ScCo₂B₂C in I4/mmm, no. 139 | r2SCAN | stiffness coefficient c11: 325 GPa | stiffness coefficient c12: 177 GPa | stiffness coefficient c13: 123 GPa | stiffness coefficient c33: 408 GPa | stiffness coefficient c44: 70.0 GPa | stiffness coefficient c66: 155 GPa
ScP₃O₉ in Cc, no. 9 | r2SCAN | stiffness coefficient c11: 116 GPa | stiffness coefficient c12: 25.6 GPa | stiffness coefficient c13: 14.6 GPa | stiffness coefficient c22: 99.9 GPa | stiffness coefficient c23: 31.9 GPa | stiffness coefficient c33: 85.0 GPa
FeTeCl₇ in P1, no. 1 | r2SCAN+U+rVV10 | stiffness coefficient c45: 0.0 GPa | stiffness coefficient c46: -0.1 GPa | stiffness coefficient c56: -0.1 GPa
Y4Co4In in C2/m | r2SCAN | stiffness coefficient c11: 91.6 GPa | stiffness coefficient c12: 65.8 GPa | stiffness coefficient c13: 54.3 GPa | stiffness coefficient c22: 128 GPa | stiffness coefficient c23: 61.2 GPa | stiffness coefficient c33: 105 GPa
TaV₂Sb in Ama2, no. 40 | r2SCAN | stiffness coefficient c44: 120 GPa | stiffness coefficient c55: 70.4 GPa | stiffness coefficient c66: 75.0 GPa
V₃Ga in P4/mmm, no. 123 | r2SCAN | stiffness coefficient c11: 252 GPa | stiffness coefficient c12: 23.3 GPa | stiffness coefficient c13: 105 GPa | stiffness coefficient c33: 206 GPa | stiffness coefficient c44: 128 GPa | stiffness coefficient c66: 56.2 GPa
Ga₃PTe₃ in Cm, no. 8 | r2SCAN+rVV10 | stiffness coefficient c44: 32.0 GPa | stiffness coefficient c55: 29.1 GPa | stiffness coefficient c66: 19.1 GPa | stiffness coefficient c15: -3.4 GPa | stiffness coefficient c25: 5.9 GPa | stiffness coefficient c35: -11.0 GPa
SnSbTe₄ in C2/m, no. 12 | r2SCAN+rVV10 | stiffness coefficient c11: 60.4 GPa | stiffness coefficient c12: 56.9 GPa | stiffness coefficient c13: 32.2 GPa | stiffness coefficient c22: 76.8 GPa | stiffness coefficient c23: 31.5 GPa | stiffness coefficient c33: 53.2 GPa
C₂H₁₀F₇N₂Ta in C2/c, no. 15 | r2SCAN+rVV10 | stiffness coefficient c44: 6.7 GPa | stiffness coefficient c55: 20.1 GPa | stiffness coefficient c66: 5.1 GPa | stiffness coefficient c15: -3.9 GPa | stiffness coefficient c25: 13.0 GPa | stiffness coefficient c35: 10.3 GPa
La3Ni2 in C2/m | r2SCAN | stiffness coefficient c11: 65.4 GPa | stiffness coefficient c12: 33.4 GPa | stiffness coefficient c13: 23.6 GPa | stiffness coefficient c22: 76.7 GPa | stiffness coefficient c23: 30.3 GPa | stiffness coefficient c33: 61.3 GPa
Zr8Bi2S in C2/m | r2SCAN | stiffness coefficient c44: 85.6 GPa | stiffness coefficient c55: 42.0 GPa | stiffness coefficient c66: 49.8 GPa | stiffness coefficient c15: 7.1 GPa | stiffness coefficient c25: -3.5 GPa | stiffness coefficient c35: 6.7 GPa
BaCa₂(CO₃)₂F₂ in Cmcm, no. 63 | r2SCAN | stiffness coefficient c11: 129 GPa | stiffness coefficient c12: 35.2 GPa | stiffness coefficient c13: 59.4 GPa | stiffness coefficient c22: 86.7 GPa | stiffness coefficient c23: 39.6 GPa | stiffness coefficient c33: 130 GPa